r2SCAN run on LaZnGa3 (I4mm, tetragonal) finished: E_f = -0.59 eV atom⁻¹
HSE12 run on ZrCo2Sb2 (I4/mmm, tetragonal) (remark: doubtful: it relaxed to a cell whose proportions differ from the given one's by over 8%) finished: calculated E_g = 0.00 eV
r²SCAN, from the Fermi surface run on ordered Mg0.25Zn0.75 (Pm-3m, cubic) finished: average unscreened plasma frequency = 9.84 eV
r²SCAN+U run on MnSnO4 (I-4m2, tetragonal) (remark: may be too low, without LO-TO splitting) finished: highest lattice vibrational frequency = 810 1/cm